DFT results

Within PBEsol, InAuCuBi in No. 156 is found to have a conventional cell volume (4 atoms) of 85.60 Å³.
Zr3CrAl2C2 in No. 156 was studied in HSE06 (remark: doubtful), where its conventional cell volume (Z = 1) equals 128.8 Å³ and its volume per atom equals 16.10 Å³.